Lu(10$\bar{1}$1) on SnO$_{2}$(110) | r2SCAN+rVV10 | shortest distance across 2.09 Å | interface dipole -2.05 eV
LuHI$_{2}$ (P6$_{3}$/mmc) | HSE | computed least direct gap 4.02 eV | computed band gap with spin-orbit coupling 3.49 eV | computed least direct gap with spin-orbit coupling 3.83 eV
Ta$_{2}$O$_{3}$ (P4/m), plane: (0 0 1), along: 1 0 0 | r²SCAN | ideal shear strength of the (001) planes along a 15.5 GPa | shear strain at the peak stress 25 %
Bi$_{3}$Sc$_{4}$ (I$\bar{4}$3d) | r2SCAN+rVV10 | sizes of spin moments (with spin-orbit coupling, Sc) 0.53 μB | net spin moment (with spin-orbit coupling) 3.07 μB per formula unit
monoclinic Y2O3 (C2/m), +2.25% uniaxial strain along [100], other dimensions held | HSE | computed smallest direct gap 5.800 eV | energy relative to the unstrained cell 4.247 meV/atom | uniaxial stress, positive in tension 4.332 GPa [experimental value: unstrained Y2O3 (Ia-3): band gap 5.6 eV (approximate)]
PtCo$_{3}$N (Pm$\bar{3}$m), ε$_{biax}$ = -1% in the (001) plane | SevenNet-0 (machine-learned potential) | lowest optical phonon at the zone centre (negative if imaginary) 107.1 cm⁻¹
Na2HPO4 (P21/c), holes | HSE06 + spin-orbit coupling (remark: The holes are so heavy that they may hop rather than move in bands, which the calculation assumes) | highest power factor over relaxation time (300 K) 6.4 ×10¹⁰ W/(m K² s) | highest power factor over relaxation time (600 K) 5.2 ×10¹⁰ W/(m K² s) | highest power factor over relaxation time (900 K) 4.4 ×10¹⁰ W/(m K² s)
CdNbI$_{4}$ (C2/m), [001]–[010] shear strain: +1.5% | r2SCAN+D3(BJ) | mean distance to the nearest neighbour 2.853 Å | shortest distance from Cd to its first shell of neighbours 3.016 Å | longest distance from Cd to its first shell of neighbours 3.070 Å
NaTl-type AlLi | r²SCAN | volume 15.9 Å³/atom
Zn2Sn2As3N (C2) | r²SCAN | elastic constant (C11) 129 GPa | elastic constant (C12) 57.9 GPa | elastic constant (C13) 41.1 GPa | elastic constant (C22) 111 GPa | elastic constant (C23) 57.8 GPa | elastic constant (C33) 125 GPa
ordered GaTe$_{0.5}$Se$_{0.5}$ (P$\bar{6}$m2) | rVV10 (remark: without LO-TO splitting) | highest zone-center phonon 275 cm-1
Zr$_{4}$Sc (I4/m) | r²SCAN | quadrupole coupling size (Zr) 3.38 MHz | highest NQR line (Zr) 1.01 MHz
Y$_{4}$CTe$_{2}$Se (P2/m) | r²SCAN | unscreened plasma energy of free electrons 2.67 eV | least unscreened plasma energy over polarisations 2.05 eV | lowest plasmon 15.97 eV | sunlight absorbed by an opaque piece 66 % | daylight through a 10 nm film 52 % | width of hyperbolic range 0.00 eV
CoSi2 (Cmce), (001) surface, ending in half a plane of Si over Si | r²SCAN | work function 4.76 eV [experimental value: CoSi2 (Fm-3m): work function 4.55 eV (polycrystal)]
Mo$_{3}$TiN$_{4}$ (P$\bar{3}$m1) | GGA-PBEsol | resistivity at 300 K 25.7 μΩ cm
ZrMnSi (Pnma) | r²SCAN | elastic constant (C44) 113 GPa | elastic constant (C55) 103 GPa | elastic constant (C66) 124 GPa
Ni$_{5}$Co (P4/mmm), ε$_{biax}$ = +0.5% in the (001) plane | HSE03 | magnetic moment 1.00 μB/atom
zinc-blende CdTe | revPBE (remark: of the electrons alone, at long wavelengths) | refractive index 2.98 | birefringence 0.000 [experimental value: refractive index 2.75 (zincblende, at 1400 nm, 300 K)]
V4Mo3 (I4/mmm) | N12 | volume 14.0 Å³/atom
GaTa$_{3}$C$_{2}$ (P6$_{3}$/mmc), Nb as a dilute alloying solute | r²SCAN (remark: it replaces Ta) | heat of solution at saturation -0.02 eV | change of volume 0.3 Å³ per solute atom
Pb$_{2}$FeNaO$_{6}$ (R3) | r2SCAN+rVV10 | magnetic moment 0.30 μB/atom
C$_{12}$H$_{14}$N$_{4}$O$_{3}$ (P$\bar{1}$) | r2SCAN+rVV10 | volume 9.1 Å³/atom
IrCoCa$_{2}$O$_{6}$ (P$\bar{1}$) | HSE | computed band gap 1.43 eV
ordered Hf$_{0.75}$Zr$_{0.25}$O$_{2}$ (P1), point defect $\mathrm{Al_{Zr}}$ | r2SCAN with HSE06 band edges (remark: further charges may be stable) | emission width at 300 K (electron capture at charge 0) 0.71 eV